a (0001)-oriented GdZnGe surface (space group P63/mmc, #194) was studied in r2SCAN, where its surface energy γ equals 1.4 J/m².
Within r2SCAN, a (100)-oriented LaAuN surface (space group P4/nmm, #129) (slab thickness = 9.1 Å) is found to have a surface energy γ of 1.3 J/m².
The (110) surface of Co2NbGa (space group Fm-3m) was studied in r2SCAN, where its surface energy γ equals 2.5 J/m².
Within r2SCAN, a (20-21)-oriented Ti3Si surface (space group P63/mmc, #194) is found to have a surface energy γ of 2.0 J/m².